r2SCAN with HSE06 band edges run on alpha-strontium metasilicate (C2/c), vacancy on the O sublattice (VO), site 8f at 0.22 0.41 0.38 (remark: further charges may be stable) finished: (2+/+) thermodynamic transition level above the valence band edge = 1.52 eV, (2+/+) thermodynamic transition level below the conduction band edge = 4.90 eV, (+/0) thermodynamic transition level above the valence band edge = 2.94 eV, (+/0) thermodynamic transition level below the conduction band edge = 3.48 eV
HSE06 run on Si2Se (Cmcm), I on Se's site finished: (+/0) thermodynamic transition level above the valence band edge = 0.45 eV, (+/0) thermodynamic transition level below the conduction band edge = 0.06 eV
PBE0 run on beta-gallium sesquioxide, S–Si complex (SO–SiGa) (remark: S_O–Si_Ga(+5) has rearranged away from the named sites; S_O–Si_Ga(+5) may not be converged; the host may rearrange around S_O–Si_Ga(+5)) finished: (5+/3+) thermodynamic transition level above the valence band edge = 1.37 eV
r2SCAN with HSE06 band edges run on Si2ON2 (Cmc21), Zn on Si's site finished: (−/2−) thermodynamic transition level above the valence band edge = 2.58 eV, (−/2−) thermodynamic transition level below the conduction band edge = 4.03 eV
r²SCAN run on hexagonal lanthanum sesquioxide (P-3m1), Zr–O complex (Zr_La–O_i) (remark: the host may rearrange around Zr_La–O_i(-3)) finished: (−/3−) thermodynamic transition level above the valence band edge = 4.34 eV
r2SCAN+rVV10 with HSE06 band edges run on diyttrium triselenide (Fddd), substitutional Ca on the Y site (CaY), site 16g at 0.12 0.12 0.38 finished: (0/−) thermodynamic transition level above the valence band edge = 0.04 eV, (0/−) thermodynamic transition level below the conduction band edge = 2.03 eV
r2SCAN with HSE06 band edges run on Be2SnGeAs4 (I-4), O on As's site finished: (+/0) thermodynamic transition level above the valence band edge = 0.10 eV, (+/0) thermodynamic transition level below the conduction band edge = 1.21 eV, (0/−) thermodynamic transition level above the valence band edge = 0.33 eV, (0/−) thermodynamic transition level below the conduction band edge = 0.98 eV, (−/2−) thermodynamic transition level above the valence band edge = 1.05 eV, (−/2−) thermodynamic transition level below the conduction band edge = 0.26 eV
HSE06 run on barium calcium carbonate (P2_1/m), substitutional Tb on the Ca site (TbCa) (remark: 4f levels left out) finished: (+/−) thermodynamic transition level above the valence band edge = 5.09 eV, (+/−) thermodynamic transition level below the conduction band edge = 1.63 eV, (−/2−) thermodynamic transition level above the valence band edge = 5.89 eV, (−/2−) thermodynamic transition level below the conduction band edge = 0.83 eV, (2−/3−) thermodynamic transition level above the valence band edge = 6.15 eV, (2−/3−) thermodynamic transition level below the conduction band edge = 0.58 eV
r2SCAN with HSE06 band edges run on Dy2O3 (P-3m1), interstitial Dy (remark: 4f levels left out) finished: (0/−) thermodynamic transition level above the valence band edge = 5.48 eV, (0/−) thermodynamic transition level below the conduction band edge = 0.27 eV
DD-RSH-CAM run on Ba3TiS5 (I4/mcm), S interstitial (S_i) finished: (2+/+) thermodynamic transition level above the valence band edge = 0.41 eV, (2+/+) thermodynamic transition level below the conduction band edge = 2.31 eV, (+/0) thermodynamic transition level above the valence band edge = 0.51 eV, (+/0) thermodynamic transition level below the conduction band edge = 2.20 eV, (0/2−) thermodynamic transition level above the valence band edge = 2.29 eV, (0/2−) thermodynamic transition level below the conduction band edge = 0.43 eV
r2SCAN with HSE06 band edges run on Li2MgSi (P-43m), substitutional Cu on the Mg site (CuMg), site 3c at 0 0.5 0.5 finished: (0/−) thermodynamic transition level above the valence band edge = 0.01 eV, (0/−) thermodynamic transition level below the conduction band edge = 0.49 eV
DD-RSH-CAM run on ZnIn2SnP4 (I-42m), substitutional Li on the Zn site (LiZn) finished: (0/−) thermodynamic transition level above the valence band edge = 0.03 eV, (0/−) thermodynamic transition level below the conduction band edge = 1.49 eV